First-principles data

NbTaCN (Pm, monoclinic) / SevenNet-l3i5 (machine-learned potential) / unit cell volume (Z = 2): 90.95 Å³